## amorphous Fe₆₄Co₁₈B₁₀P₈ (at.%)
DFT-r2SCAN results
remark: a learned potential made the glass; this method failed its lab check
κ_L(300 K): 0.92 W m-1 K-1